With HSE06, we obtain for F on O's site in xenotime YPO4 (I41/amd) a transition level above valence band (+1/-1) of 4.77 eV and a transition level below conduction band (+1/-1) of 3.05 eV. With r2SCAN with HSE06 band edges, we obtain for Nb on Zr's site in monoclinic ZrO2 (P21/c) a transition level above valence band (0/-1) of 4.29 eV. With HSE06, we obtain for the C(Si)–Mg(Si) complex in α-quartz SiO₂ (remark: the host may rearrange around C_Si–Mg_Si(+1); C_Si–Mg_Si can rearrange into a lower defect) a transition level above valence band (+1/0) of 1.23 eV and a transition level below conduction band (+1/0) of 6.56 eV. With r2SCAN with HSE06 band edges, we obtain for Pt(Ti) in rutile (TiO₂) a transition level above valence band (-1/-2) of 2.87 eV and a transition level below conduction band (-1/-2) of 0.52 eV. Calculations on the C(O)–Li(Ga) complex in monoclinic Ga₂O₃ with PBE0 (remark: C_O–Li_Ga(-1) has rearranged away from the named sites; C_O–Li_Ga(-2) has rearranged away from the named sites) yield a transition level above valence band (-1/-2) of 4.05 eV. With r2SCAN with HSE06 band edges, we obtain for N(O) in moskvinite KNa₂YSi₆O₁₅ (Wyckoff position 8h (0, 0.12, 0.41)) (remark: further charges may be stable) a transition level above valence band (0/-1) of 2.85 eV and a transition level below conduction band (0/-1) of 3.86 eV. Calculations on Tiᵢ in ilmenite MgTiO₃ with r2SCAN with HSE06 band edges (remark: further charges may be stable) yield a transition level above valence band (+3/+2) of 3.75 eV and a transition level below conduction band (+3/+2) of 1.55 eV. With r2SCAN+rVV10 with HSE06 band edges, we obtain for F(O) in C₈H₇KO₂S (P2₁/c) (Wyckoff position 4e at (0.1, 0.06, 0.66)) (remark: further charges may be stable) a transition level above valence band (+1/0) of 1.44 eV and a transition level below conduction band (+1/0) of 2.87 eV. With r2SCAN with HSE06 band edges, we obtain for Va(O) in BaAl₄O₇ (barium aluminum oxide) (Pnma) (crystallographic site 8d, x/a = 0.11, y/b = 0.61, z/c = 0.65) (remark: further charges may be stable) a transition level above valence band (+2/0) of 3.91 eV and a transition level below conduction band (+2/0) of 2.12 eV. With r2SCAN with HSE06 band edges, we obtain for Hᵢ in Mg₂Ti₃O₈ (magnesium titanium oxide) (P6₃mc) (remark: further charges may be stable) a transition level above valence band (+1/0) of 3.71 eV and a transition level below conduction band (+1/0) of 0.68 eV. With r2SCAN with HSE06 band edges, we obtain for B on C's site in 8H-SiC (P63mc) (site 2b at 1/3 2/3 0.22) a transition level above valence band (+1/0) of 0.38 eV, a transition level below conduction band (+1/0) of 2.28 eV, a transition level above valence band (0/-1) of 0.90 eV and a transition level below conduction band (0/-1) of 1.76 eV. Measurements on SiC (4H, P63mc) find a defect level above the valence band of 647 meV, or 0.647 eV (for B, acceptor, cubic site, photoluminescence). Measurements on SiC (6H, P63mc) find a defect level above the valence band of 700 meV, or 0.7 eV (for B, acceptor). Calculations on Y on Ca's site in Ca4NiO6 (R-3c) (site 18e at 0.37 0 0.25) with HSE06 (remark: further charges may be stable) yield a transition level above valence band (+1/0) of 1.63 eV and a transition level below conduction band (+1/0) of 1.41 eV. With r2SCAN with HSE06 band edges, we obtain for Mg(Cu) in SrLuCuS₃ (strontium lutetium copper sulfide) (Cmcm) a transition level above valence band (+1/0) of 2.23 eV and a transition level below conduction band (+1/0) of 0.04 eV. Calculations on La on Hf's site next to interstitial Li in monoclinic HfO2 (P21/c) with PBE0 yield a transition level above valence band (+2/+1) of 0.55 eV and a transition level above valence band (+1/0) of 1.00 eV. Calculations on Seᵢ in CdSe (cadmium selenide) (P6₃mc) with r2SCAN+rVV10 with HSE06 band edges yield a transition level above valence band (+2/+1) of 0.22 eV, a transition level below conduction band (+2/+1) of 1.34 eV, a transition level above valence band (+1/0) of 0.35 eV and a transition level below conduction band (+1/0) of 1.20 eV. With r2SCAN with HSE06 band edges, we obtain for S(O) in La₃ONS₂ (C2/m) a transition level above valence band (+1/0) of 0.56 eV and a transition level below conduction band (+1/0) of 2.37 eV.